Q: What does a learned potential, harmonic, on a structure that the potential relaxed and DFT didn't give for As4 Be4 Sn5 [F4̄3m]?
A: The MLIP ratio of the top to the bottom of the first phonon gap (1 if gapless) is 2.13, the zero-point energy from a machine-learned potential is 37.3 meV/atom and the vibrational contribution to the entropy at T = 298 K (ML potential) is 489 J/(mol K).

Q: What does PET-MAD, harmonic, on a structure that the potential relaxed and DFT didn't give for In1 Mg1 N1 [Imma]?
A: The MLIP ratio of the top to the bottom of the first phonon gap (1 if gapless) is 1, the zero-point energy from a machine-learned potential is 54.4 meV/atom and the vibrational contribution to the entropy at T = 298 K (ML potential) is 75.9 J/(mol K).

Q: What does PET-MAD, harmonic, on a structure that the potential relaxed and DFT didn't give for O1 Sn1 Sr1 [C2/m]?
A: The MLIP ratio of the top to the bottom of the first phonon gap (1 if gapless) is 1, the zero-point energy from a machine-learned potential is 34.7 meV/atom and the vibrational contribution to the entropy at T = 298 K (ML potential) is 100.2 J/(mol K).

Q: What does PET-MAD, harmonic, on a structure that the potential relaxed and DFT didn't give for N4 Si1 Zr2 [Pmma]?
A: The MLIP ratio of the top to the bottom of the first phonon gap (1 if gapless) is 1, the zero-point energy from a machine-learned potential is 80.5 meV/atom and the vibrational contribution to the entropy at T = 298 K (ML potential) is 105.0 J/(mol K).

Task: estimate the a learned potential, harmonic, on a structure that the potential relaxed and DFT didn't result for Ba₂Fe₂O₅ (dibarium ferrite) [Imma].
Answer: MLIP ratio of the top to the bottom of the first phonon gap (1 if gapless) 1.1, zero-point energy from a machine-learned potential 53.0 meV/atom and vibrational contribution to the entropy at T = 298 K (ML potential) 219.6 J/(mol K)

Q: What does PET-MAD, harmonic, on a structure that the potential relaxed and DFT didn't give for Ga3 In1 S6 [P3̄1m]?
A: The MLIP ratio of the top to the bottom of the first phonon gap (1 if gapless) is 1.12, the zero-point energy from a machine-learned potential is 39.8 meV/atom and the vibrational contribution to the entropy at T = 298 K (ML potential) is 294 J/(mol K).

Q: What does a learned potential, harmonic, on a structure that the potential relaxed and DFT didn't give for Cr1 Ge2 Hf2 N8 Ta1 [P222₁]?
A: The MLIP ratio of the top to the bottom of the first phonon gap (1 if gapless) is 1, the zero-point energy from a machine-learned potential is 74.4 meV/atom and the vibrational contribution to the entropy at T = 298 K (ML potential) is 245 J/(mol K).

Q: What does PET-OMat, harmonic, on a structure that the potential relaxed and DFT didn't give for N2 O7 Ru1 [P4bm]?
A: The MLIP ratio of the top to the bottom of the first phonon gap (1 if gapless) is 1.5, the zero-point energy from a machine-learned potential is 101.9 meV/atom and the vibrational contribution to the entropy at T = 298 K (ML potential) is 164 J/(mol K).

Q: What does PET-OMat, harmonic, on a structure that the potential relaxed and DFT didn't give for Co1 Fe1 Nb2 [P2/c]?
A: The MLIP ratio of the top to the bottom of the first phonon gap (1 if gapless) is 1, the zero-point energy from a machine-learned potential is 32.4 meV/atom and the vibrational contribution to the entropy at T = 298 K (ML potential) is 127.6 J/(mol K).

Task: estimate the a learned potential, harmonic, on a structure that the potential relaxed and DFT didn't result for Fe1 Zn3 [P6₃/mmc].
Answer: MLIP ratio of the top to the bottom of the first phonon gap (1 if gapless) 1, zero-point energy from a machine-learned potential 28.5 meV/atom and vibrational contribution to the entropy at T = 298 K (ML potential) 137.2 J/(mol K)

Q: What does PET-MAD, harmonic, on a structure that the potential relaxed and DFT didn't give for Rh3 Sb1 Te5 [Pm]?
A: The MLIP ratio of the top to the bottom of the first phonon gap (1 if gapless) is 1, the zero-point energy from a machine-learned potential is 26.3 meV/atom and the vibrational contribution to the entropy at T = 298 K (ML potential) is 330.3 J/(mol K).

Task: estimate the a learned potential, harmonic, on a structure that the potential relaxed and DFT didn't result for Ag3 Al5 S9 [P2₁].
Answer: MLIP ratio of the top to the bottom of the first phonon gap (1 if gapless) 1.07, zero-point energy from a machine-learned potential 46.4 meV/atom and vibrational contribution to the entropy at T = 298 K (ML potential) 488 J/(mol K)

Task: estimate the PET-OMat, harmonic, on a structure that the potential relaxed and DFT didn't result for La1 O5 Ru1 Si1 [C2/c].
Answer: MLIP ratio of the top to the bottom of the first phonon gap (1 if gapless) 1.03, zero-point energy from a machine-learned potential 72.9 meV/atom and vibrational contribution to the entropy at T = 298 K (ML potential) 154.4 J/(mol K)

Task: estimate the PET-OMat, harmonic, on a structure that the potential relaxed and DFT didn't result for CrSi3 [Pmma].
Answer: MLIP ratio of the top to the bottom of the first phonon gap (1 if gapless) 1, zero-point energy from a machine-learned potential 56.5 meV/atom and vibrational contribution to the entropy at T = 298 K (ML potential) 78.8 J/(mol K)

Q: What does PET-OMat, harmonic, on a structure that the potential relaxed and DFT didn't give for Ni2Al2O5 [Pmma]?
A: The MLIP ratio of the top to the bottom of the first phonon gap (1 if gapless) is 1, the zero-point energy from a machine-learned potential is 74.8 meV/atom and the vibrational contribution to the entropy at T = 298 K (ML potential) is 137.7 J/(mol K).

Task: estimate the PET-MAD, harmonic, on a structure that the potential relaxed and DFT didn't result for Al5 P1 Sr3 [Pmmn].
Answer: MLIP ratio of the top to the bottom of the first phonon gap (1 if gapless) 1.13, zero-point energy from a machine-learned potential 34.4 meV/atom and vibrational contribution to the entropy at T = 298 K (ML potential) 287.1 J/(mol K)